* Fd-3m Si(110) on I-42d AgGaS2(110): r2SCAN+rVV10 work of separation 1.65 J/m², shortest distance across 2.16 Å, interface dipole 0.08 eV
* BaNiO2 (#63): LDA lowest optical phonon at the zone centre (negative if imaginary) 55.63 cm⁻¹
* Lu$_{5}$FeAg$_{4}$ (P4/mmm): HSE06 (remark: doubtful) volume 22.6 Å³/atom
* CsNaTe (P4/nmm), substitutional N on the Te site: r2SCAN+rVV10 with HSE06 band edges zero phonon line (hole capture at charge -1) 2.40 eV, relaxation energy (hole capture at charge -1) 0.52 eV, mean phonon energy (hole capture at charge -1) 19 meV, classical barrier to nonradiative capture (hole capture at charge -1) 1.68 eV, emission peak if radiative (hole capture at charge -1) 1.88 eV, emission width at 300 K (hole capture at charge -1) 0.40 eV